Calculations on Cr2Rh3Pt4 in C2/m, #12 with DFT-r2SCAN yield a magnetization M of 0.0 Bohr magnetons per atom. Calculations on SrSnN2 in Pna2_1, #33 with DFT-HSE06 yield a magnetization M of 0.0 Bohr magnetons per atom. With DFT-r2SCAN, we obtain for Co3Ge2 in R-3m, #166 a magnetization M of 0.6 Bohr magnetons per atom. Calculations on GaMo4Te4S4 in F-43m with DFT-r2SCAN yield a magnetization M of 0.1 Bohr magnetons per atom. Calculations on Ti5GeSi2 in Cmcm, #63 with DFT-r2SCAN yield a magnetization M of 0.0 Bohr magnetons per atom. Calculations on VRuIr2O8 in Immm, #71 with LDA+U yield a magnetization M of 0.1 Bohr magnetons per atom. Calculations on Ni3CoO4 in Pm-3m with r2SCAN+U yield a magnetization M of 0.0 Bohr magnetons per atom. Calculations on TlV3O8 in P21/m with DFT-r2SCAN yield a magnetization M of 0.0 Bohr magnetons per atom. With DFT-r2SCAN, we obtain for Co6ZnP4 in P-6m2, #187 a magnetization M of 0.2 Bohr magnetons per atom. With DFT-r2SCAN, we obtain for CrMnB4 in Immm, #71 a magnetization M of 0.0 Bohr magnetons per atom. With r2SCAN+U, we obtain for TlCuFeF6 in C2, #5 a magnetization M of 0.4 Bohr magnetons per atom. Calculations on Nb2Au3 in I4/mmm, #139 with r2SCAN+rVV10 yield a magnetization M of 0.0 Bohr magnetons per atom.